Computed values

r2SCAN with HSE06 band edges run on Cu2CdSiSeS3 (Cm, #8), P dopant on a Si site (P(Si)), in the growth that favours it most finished: formation energy with Fermi level in mid gap = 2.15 eV
EAM (force field) run on W3CuAl2 (P2/m, #10) finished: lowest optical phonon at the zone centre (negative if imaginary) = -47.87 cm⁻¹
r2SCAN+rVV10 run on AgSn3Se4 (I4/mmm) finished: permittivity at 633 nm (ε1) = 14, permittivity at 633 nm (ε2) = 25
r2SCAN+rVV10 run on BaLaAuTe3 (Cmcm) finished: energy above hull = 0.0 meV/atom, cohesive energy = 4.49 eV/atom, density = 7.06 g/cm³, formation energy with spin-orbit coupling = -1.519 eV/atom
HSE06+SOC run on C16H16N2O10Zn (P1, #1), electron transport finished: Seebeck coefficient at 600 K (doping 1e+18 per cm³) = -687 μV/K, Seebeck coefficient at 600 K (doping 1e+19 per cm³) = -489 μV/K, Seebeck coefficient at 600 K (doping 1e+20 per cm³) = -291 μV/K, Seebeck coefficient at 600 K (doping 1e+21 per cm³) = -96 μV/K
DFT (r2SCAN) run on Sc2Ni2Bi (P4/mbm, #127) finished: interband ε2 (0.5 eV) = 30, interband ε2 (0.75 eV) = 28, interband ε2 (1 eV) = 34, interband ε2 (1.25 eV) = 26, interband ε2 (1.5 eV) = 28, interband ε2 (2 eV) = 23
r2SCAN+rVV10 run on Ba11GaSb9 (Iba2, #45) finished: nearest neighbours (Ga–Sb) = 2.84 Å, nearest neighbours (Sb–Sb) = 2.85 Å, nearest neighbours (Ba–Sb) = 3.31 Å
DFT (r2SCAN) run on Ba(O2)2 (C2/c, #15) finished: volume = 14.4 Å³/atom
r2SCAN+rVV10 run on Mn2Ga2S5 (P-3m1, #164) finished: exfoliation energy = 16.7 meV/Å²
mBEEF run on GaAl4As4Sb (I-4m2, #119) finished: hole mass (harmonic mean over directions) = 0.245 m_e
MACE-MPA-0+D3(BJ) (machine-learned potential) run on SrCu2O2 (I41/amd, #141), +1.5% uniaxial strain along [110] finished: energy relative to the unstrained cell = 0.559 meV/atom, uniaxial stress, positive in tension = 0.823 GPa
DFT (r2SCAN) run on La2Pt6ZnB (R-3m, #166) finished: permittivity at 633 nm (ε1) = 6.4, permittivity at 633 nm (ε2) = 23
hybrid DFT (HSE06) run on InGeTaS5 (P-1, #2) finished: computed band gap = 0.78 eV
r2SCAN+rVV10 run on Rb3DyY2Se6 (C2/m) finished: electron density of states mass = 1.4 m_e, effective density of conduction states at 300 K = 3.9e+19 per cm³, distance to the next conduction band = 0.32 eV, hole mass = 0.75 m_e, hole density of states mass = 1.4 m_e, effective density of valence states at 300 K = 4.4e+19 per cm³
DFT (LDA) run on Zr2Cu3AgSn4 (C222, #21) (remark: doubtful: it includes the strain energy of another functional's geometry) finished: formation energy = -0.05 eV/atom
DFT (r2SCAN) run on perovskite YFeO3 finished: formation energy = -2.81 eV/atom